{"formula": "AuPd4", "sg": "I4/mmm, no. 139", "xc": "HSE06 hybrid DFT", "unit cell volume (10 atoms) [Å³]": 155.4, "volume per atom [Å³]": 15.54}
{"formula": "orthorhombic CaSiN2", "xc": "PBE+D3", "conventional cell volume (64 atoms) [Å³]": 766.7, "volume per atom [Å³]": 11.98}
{"formula": "YMgSi2Te6", "sg": "R3, no. 146", "xc": "r2SCAN+rVV10", "cell volume (hexagonal axes) [Å³]": 927.0, "number of formula units Z": 3}
{"formula": "InTe", "sg": "R-3m, no. 166", "xc": "rev-vdW-DF2", "volume of the unit cell (hexagonal axes) [Å³]": 438.2, "number of formula units Z": 6}
{"formula": "Ti2AuN", "sg": "P63/mmc", "xc": "r2SCAN+rVV10", "unit cell volume (8 atoms) [Å³]": 105.7}
{"formula": "Ag3Au5Al6", "sg": "Amm2, no. 38", "xc": "DFT (PBEsol)", "unit cell volume [Å³]": 453.4, "number of formula units Z": 2}
{"formula": "Sr2Ca9O11", "sg": "C2/m, no. 12", "xc": "r2SCAN meta-GGA", "conventional cell volume [Å³]": 633.6, "number of formula units Z": 2, "volume per atom [Å³]": 14.40}
{"formula": "NaLi2LuF6", "sg": "R3, no. 146", "xc": "r2SCAN meta-GGA", "volume of the conventional unit cell (hexagonal axes) [Å³]": 354.0, "number of formula units Z": 3}
{"formula": "CsK2Sb", "sg": "Fm-3m", "xc": "PET-OMAD-S (machine-learned potential)", "cell volume V (Z = 4) [Å³]": 621.7}
{"formula": "wurtzite-derived Mg2PN3", "xc": "r2SCAN+rVV10", "volume of the unit cell (Z = 4) [Å³]": 257.5}
{"formula": "m-HfO2", "xc": "PET-MAD-S 1.6 (machine-learned potential)", "unit-cell volume [Å³]": 138.8, "number of atoms in the cell": 12}
{"formula": "WSi2", "sg": "P6/mmm, no. 191", "xc": "r2SCAN meta-GGA", "unit cell volume [Å³]": 41.20, "number of formula units Z": 1, "volume per atom [Å³]": 13.73}
{"formula": "Sr3Ga2O6", "sg": "R-3m", "xc": "r2SCAN meta-GGA", "volume of the unit cell (hexagonal axes) [Å³]": 1606, "number of formula units Z": 9}
{"formula": "Ru2GeSi", "sg": "P21, no. 4", "xc": "DFT (PBEsol)", "volume of the unit cell [Å³]": 108.0, "number of formula units Z": 2}
{"formula": "Ti2H5", "sg": "R-3m, no. 166", "xc": "DFT (PBEsol)", "volume of the unit cell (hexagonal axes) [Å³]": 128.1, "number of atoms in the cell": 21}
{"formula": "NiIn8Te6", "sg": "Fm-3m", "xc": "r2SCAN meta-GGA", "unit cell volume [Å³]": 1925, "number of formula units Z": 4}
{"formula": "orthorhombic MnCoSi", "xc": "r2SCAN meta-GGA", "volume of the conventional unit cell (Z = 4) [Å³]": 144.0}
{"formula": "LiTlSb2", "sg": "Pmmm, no. 47", "xc": "r2SCAN+rVV10", "volume of the unit cell (4 atoms) [Å³]": 105.5}
{"formula": "Ge5Si", "sg": "P2/m, no. 10", "xc": "SevenNet-l3i5 (machine-learned potential)", "unit cell volume [Å³]": 277.2, "number of formula units Z": 2, "volume per atom [Å³]": 23.10}
{"formula": "In2Ga2BSb5", "sg": "R3m, no. 160", "xc": "DFT (PBEsol)", "unit cell volume (hexagonal axes) [Å³]": 862.6, "number of atoms in the cell": 30}
{"formula": "La36W5SbO72", "sg": "P-1, no. 2", "xc": "DFT (PBEsol)", "unit cell volume [Å³]": 1786, "number of formula units Z": 1, "volume per atom [Å³]": 15.67}
{"formula": "Lu5AgSe8", "sg": "C2/m, no. 12", "xc": "r2SCAN+rVV10", "cell volume (28 atoms) [Å³]": 710.9, "volume per atom [Å³]": 25.39}
{"formula": "TaReS2Se2", "sg": "P-6m2, no. 187", "xc": "DFT-LDA", "conventional cell volume [Å³]": 112.5, "number of atoms in the cell": 6}
{"formula": "Cu2MnAl Heusler alloy", "sg": "Fm-3m", "xc": "r2SCANh", "unit-cell volume [Å³]": 207.8, "number of atoms in the cell": 16}
{"formula": "CaY2HfP4", "sg": "P2/m", "xc": "GAM", "unit cell volume [Å³]": 171.8, "number of formula units Z": 1, "volume per atom [Å³]": 21.48}
{"formula": "BaLa3Zn2", "sg": "P4mm, no. 99", "xc": "DFT (PBEsol)", "conventional cell volume (6 atoms) [Å³]": 185.2}
{"formula": "LiSrBiMoO6", "sg": "R3, no. 146", "xc": "r2SCAN meta-GGA", "volume of the conventional unit cell (hexagonal axes) [Å³]": 378.3, "number of formula units Z": 3, "volume per atom [Å³]": 12.61}
{"formula": "HfZrZn2", "sg": "P4/mmm, no. 123", "xc": "SCAN+rVV10", "volume of the unit cell [Å³]": 70.53, "number of formula units Z": 1}
{"formula": "ScGaAs2", "sg": "Cmc21, no. 36", "xc": "r2SCAN meta-GGA", "conventional cell volume [Å³]": 351.7, "number of atoms in the cell": 16}
{"formula": "BaCaCdAs2", "sg": "Cmc21", "xc": "DFT (PBEsol)", "volume of the conventional unit cell (20 atoms) [Å³]": 547.8}
{"formula": "CoNiSi2", "sg": "Pmc21, no. 26", "xc": "HSE06 hybrid DFT", "unit cell volume [Å³]": 92.56, "number of atoms in the cell": 8}
{"formula": "C11H9CuN2O6P", "sg": "P-1", "xc": "r2SCAN+rVV10", "unit cell volume (Z = 2) [Å³]": 581.4}